orthorhombic BaCaMg₂Bi₄ in Imma by LDA (remark: doubtful: it includes the strain energy of another functional's geometry) → mixing enthalpy with respect to P4/nmm BaMgBi₂ and P4/nmm CaMgBi₂ 17.43 meV per atom